Ga3AlSb4 [P-43m]; the study of doping limits (r2SCAN+rVV10, against HSE06's band edges); p-type Fermi-level pinning energy above the valence-band maximum: -0.74 eV; n-type dopability limit below the conduction-band minimum (CBM): -0.11 eV
CsLaS2 [R-3m]; the study of doping limits (r2SCAN+rVV10, against HSE06's band edges); p-type Fermi-level pinning energy above the valence-band maximum: 0.40 eV; n-type dopability limit below the conduction-band minimum (CBM): -0.57 eV